First-principles data

Formula	Symmetry	Case	Method	Lattice parameter c [Å]	D_calc [g/cm3]	Nearest-neighbor distance averaged over all atoms [Å]	Distance from indium to the closest atom in its first coordination shell [Å]	Distance from In to its farthest first-shell neighbor [Å]	Relative change in the (112̄0) interplanar spacing [%]
CrInO₂	R3̄m, No. 166	biaxial ε_∥ = +1.5%, (112̄0) plane	r²SCAN	19.79	6.378	2.076	2.289	2.289	-0.793